We ran r2SCAN+rVV10 on LaPd₃(111) grown on Ba₄Ta₂O₉(0001) and found that its shortest interatomic distance across the interface is 2.57 Å and its interface dipole is 3.18 eV.
We ran r2SCAN+rVV10 on P63/mcm Zr5Al3C(0001) on F-43m GaSb(111)A and found that its shortest interatomic distance across the interface is 2.20 Å.
We ran r2SCAN+rVV10 on Al(110) grown on AgAlS₂(101) and found that its shortest interatomic distance across the interface is 2.29 Å and its interface dipole is -0.665 eV.
When cubic C(100) grown on Ca₃Ti₂O₇(100) is calculated with r2SCAN+rVV10, the shortest interatomic distance across the interface is 1.26 Å.
When Cu₆Sn₅(001) grown on InSb(110) is calculated with r2SCAN+rVV10, the shortest interatomic distance across the interface is 2.53 Å and the interface dipole is 0.04 eV.
When Pt₂Si(100) grown on Cu₂ZnGeS₄(110) is calculated with r2SCAN+rVV10, the shortest interatomic distance across the interface is 2.33 Å and the interface dipole is -0.23 eV.
When Zr₅Te₆(101̄1) grown on Ba₂ZrO₄(001) is calculated with r2SCAN+rVV10, the shortest interatomic distance across the interface is 1.86 Å and the interface dipole is 2.02 eV.
We ran r2SCAN+rVV10 on Zn(0001) grown on Rb₂HgO₂(001) and found that its shortest interatomic distance across the interface is 3.49 Å and its interface dipole is 1.26 eV.
When Tl(0001) grown on Ba₂TiSi₂O₈(110) is calculated with r2SCAN+rVV10, the shortest interatomic distance across the interface is 2.44 Å.
We ran r2SCAN+rVV10 on Ba₂Nb₅O₉(001) grown on MgAl₂O₄(100) and found that its shortest interatomic distance across the interface is 1.86 Å.
When I41/amd Sn(110) on P4/nmm LaOBr(001) is calculated with r2SCAN+rVV10, the shortest interatomic distance across the interface is 3.69 Å and the interface dipole is -0.14 eV.
When Fm-3m Pd(111) on P63mc AlN(11-20) is calculated with r2SCAN+rVV10, the shortest interatomic distance across the interface is 2.10 Å and the interface dipole is 0.701 eV.
When RhSi(100) grown on YOF(0001), lattice match 2 is calculated with r2SCAN+rVV10, the shortest interatomic distance across the interface is 2.21 Å and the interface dipole is 0.778 eV.
We ran r2SCAN+rVV10 on IrGe₄(0001) grown on HfS₂(0001) and found that its shortest interatomic distance across the interface is 2.39 Å and its interface dipole is -0.49 eV.
When Pd(100) grown on AlSb(100) is calculated with r2SCAN+rVV10, the shortest interatomic distance across the interface is 2.36 Å and the interface dipole is -0.03 eV.
We ran r2SCAN+rVV10 on P63/mmc V2AlC(0001) on P4/nmm NdOBr(001) and found that its shortest interatomic distance across the interface is 2.52 Å and its interface dipole is 1.16 eV.
We ran r2SCAN+rVV10 on LaH₂(110) grown on ZnGeAs₂(110) and found that its shortest interatomic distance across the interface is 2.67 Å and its interface dipole is -2.70 eV.
We ran r2SCAN+rVV10 on P63/mmc CrSb(10-11) on P42/mmc PtS(100) and found that its shortest interatomic distance across the interface is 2.33 Å and its interface dipole is -1.03 eV.
We ran r2SCAN+rVV10 on Fd-3m ZrMo2(111) on Pbcm PbO(100) and found that its shortest interatomic distance across the interface is 2.03 Å and its interface dipole is 0.39 eV.
We ran r2SCAN+rVV10 on Ag(100) grown on CuBS₂(110) and found that its shortest interatomic distance across the interface is 2.56 Å and its interface dipole is -0.0570 eV.
When LaRh(010) grown on c-BN(100) is calculated with r2SCAN+rVV10, the shortest interatomic distance across the interface is 2.02 Å and the interface dipole is -1.53 eV.
When Pnma Fe3C(010) on P-3m1 BaMg2As2(0001) is calculated with r2SCAN+rVV10, the shortest interatomic distance across the interface is 2.25 Å and the interface dipole is 1.03 eV.
When Cs₂PtC₂(101̄0) grown on Si(111), lattice match 4 is calculated with r2SCAN+rVV10, the shortest interatomic distance across the interface is 3.69 Å.
We ran r2SCAN+rVV10 on MoP(101̄1) grown on As₂S₃(010) and found that its shortest interatomic distance across the interface is 2.38 Å and its interface dipole is -0.68 eV.